Al3Sr8 (P-1) was studied in r2SCAN, where its energy above the convex hull equals 30 meV atom⁻¹, its cohesive energy per atom equals 2.40 eV per atom, its N(EF) equals 0.21 per eV per atom, its Sommerfeld constant without mass enhancement equals 5.4 mJ/(mol K²) and its density ρ equals 2.99 g/cm^3.
Within PBEsol+DMFT, AsHTi (F-43m) is found to have a γ of 3.342 mJ/(mol K²).
F2La2O7Ta2 (C2/m) was studied in r2SCAN, where its vib. entropy (50 K) equals 21 J/(mol K), its vib. entropy (100 K) equals 77 J/(mol K), its vib. entropy (200 K) equals 195 J/(mol K), its vib. entropy (298 K) equals 291 J/(mol K), its vib. entropy (600 K) equals 490 J/(mol K) and its vib. entropy (1000 K) equals 649 J/(mol K).
Mg3Rh4V (P4/mmm) was studied in PBEsol+DMFT, where its γ equals 17.080 mJ/(mol K²).
Within r2SCAN+rVV10, Cs2RhBr2Cl4 (I4/mmm) is found to have an energy above the convex hull of 25 meV atom⁻¹, a cohesive energy per atom of 3.18 eV per atom, a N(EF) of 0.64 per eV per atom, a Sommerfeld constant without mass enhancement of 13.59 mJ/(mol K²) and a density ρ of 4.19 g/cm^3.
Within r2SCAN, Co2ZrIn (Fm-3m) is found to have an energy above the convex hull of 0.0 meV atom⁻¹, a cohesive energy per atom of 4.69 eV per atom, a N(EF) of 0.28 per eV per atom, a Sommerfeld constant without mass enhancement of 2.60 mJ/(mol K²) and a density ρ of 8.61 g/cm^3.
Ga2Y6Zn (Immm) was studied in r2SCAN, where its energy above the convex hull equals 24 meV atom⁻¹, its cohesive energy per atom equals 3.97 eV per atom, its N(EF) equals 0.56 per eV per atom, its Sommerfeld constant without mass enhancement equals 11.79 mJ/(mol K²) and its density ρ equals 5.05 g/cm^3.
Within r2SCAN, Al3Ca3MnSi2 (P-62m) is found to have an energy above the convex hull of 66 meV atom⁻¹, a cohesive energy per atom of 3.69 eV per atom, a N(EF) of 0.28 per eV per atom, a Sommerfeld constant without mass enhancement of 6.03 mJ/(mol K²) and a density ρ of 2.81 g/cm^3.
Within PBEsol, B20 AlPd is found to have a lowest ω_opt(Γ) (< 0 if imaginary) of 130.6 cm^-1, an average linear thermal expansion coefficient at 300 K of 10.47 ppm/K, a thermodynamic Grüneisen parameter γth at 300 K of 1.973, a heat capacity at constant pressure (300 K) of 46.60 J/(mol K) and a S(298.15 K) of 57.06 J/(mol K).
Within r2SCAN, Cu4Gd4Rb2S9 (C2/m) is found to have a vib. entropy (50 K) of 87 J/(mol K), a vib. entropy (100 K) of 249 J/(mol K), a vib. entropy (200 K) of 502 J/(mol K), a vib. entropy (298 K) of 673 J/(mol K), a vib. entropy (600 K) of 994 J/(mol K) and a vib. entropy (1000 K) of 1233 J/(mol K).
CoNbP (Pnma) was studied in PBEsol+DMFT, where its γ equals 6.852 mJ/(mol K²).
HfN4Zn4 (Cmcm) was studied in PET-MAD, harmonic, at constant volume, on a structure that the potential relaxed and DFT didn't, where its lattice specific heat Cv at 298 K (harmonic phonons, ML potential) equals 180.0 J/(mol K).
Within r2SCAN, AsCoTi2 (P21/m) is found to have an energy above the convex hull of 113 meV atom⁻¹, a cohesive energy per atom of 4.91 eV per atom, a N(EF) of 0.64 per eV per atom, a Sommerfeld constant without mass enhancement of 6.04 mJ/(mol K²) and a density ρ of 6.45 g/cm^3.
Within r2SCAN, AlGe3Ni4Sc2 (P-4m2) is found to have an energy above the convex hull of 76 meV atom⁻¹, a cohesive energy per atom of 4.83 eV per atom, a N(EF) of 0.53 per eV per atom, a Sommerfeld constant without mass enhancement of 12.5 mJ/(mol K²) and a density ρ of 6.44 g/cm^3.
56SiO2·34.1CaO·9.9P2O5 glass was studied in r2SCAN+rVV10 (remark: a learned potential made the glass), where its vibrational entropy (300 K) equals 1.97 k_B per atom and its zero point energy EZP equals 94.1 meV atom⁻¹.
Within r2SCAN, CoNi2Zn8 (Immm) is found to have an energy above the convex hull of 58 meV atom⁻¹, a cohesive energy per atom of 2.46 eV per atom, a N(EF) of 0.25 per eV per atom, a Sommerfeld constant without mass enhancement of 6.5 mJ/(mol K²) and a density ρ of 8.18 g/cm^3.